{"formula": "ZrInAl₂", "sg": "I4̄m2, No. 119", "xc": "rev-vdW-DF2", "formation energy [eV/atom]": -0.36}